DFT results

PET-OMAD-S (machine-learned potential) run on CaYS₂ (P4/mmm, no. 123) finished: cell volume (Z = 1) = 83.84 Å³, volume per atom = 20.96 Å³
r²SCAN run on Li₄InO₂ (P3m1, no. 156) finished: cell volume V = 155.0 Å³, number of formula units Z = 2, volume per atom = 11.07 Å³
SevenNet-0 (machine-learned potential) run on HfNb₂CN₂ (P3m1, no. 156) finished: unit cell volume = 68.65 Å³, number of formula units Z = 1
HSE run on SrCoO₂ (P3₁21, no. 152) finished: conventional cell volume (12 atoms) = 183.4 Å³
PET-MAD-S 1.6 (machine-learned potential) run on Cs₂SnPbSb₂ (Pm, no. 6) finished: volume of the unit cell = 254.8 Å³, number of atoms in the cell = 6
LDA run on Ga₂Se₂S₃ (C2/m, no. 12) finished: unit cell volume (Z = 2) = 296.9 Å³
r²SCAN run on scheelite-type BaWO4 (I41/a) finished: volume of the conventional unit cell (Z = 4) = 404.6 Å³
PET-OMAD-S (machine-learned potential) run on Zn2Hg4Se3S3 (P1) finished: unit cell volume = 295.3 Å³, number of formula units Z = 1, volume per atom = 24.61 Å³